With rigid-ion Morse (force field), we obtain for ZrSnO₄ (Cmmm) a volume of the unit cell (Z = 2) of 148.6 Å³ and a volume per atom of 12.38 Å³. Calculations on C₁₈H₉F₄N₃O₄ (P-1) with r2SCAN+rVV10 yield a cell volume V of 801.8 Å³ and a number of atoms in the cell of 76. Calculations on Ti3Fe4Al4 (Immm) with DFT (PBE) yield a unit cell volume of 310.0 Å³ and a number of formula units Z of 2. With PET-OMat-S (machine-learned potential), we obtain for TaNi (P4/nmm) a conventional cell volume (Z = 2) of 58.14 Å³. Calculations on LaBi3 (Pm-3m) with PET-OMat-S (machine-learned potential) yield a volume of the conventional unit cell of 126.6 Å³, a number of atoms in the cell of 4 and a volume per atom of 31.65 Å³. Calculations on TiW (P2₁/m) with DFT (LDA) yield a volume of the unit cell of 61.34 Å³ and a number of atoms in the cell of 4. With MACE-MPA-0 (machine-learned potential), we obtain for Pd2Ni3 (Pm) a volume of the unit cell of 128.4 Å³, a number of formula units Z of 2 and a volume per atom of 12.84 Å³. With DFT (r2SCAN), we obtain for TlCdHfF7 (Cmcm) a cell volume V (40 atoms) of 639.6 Å³.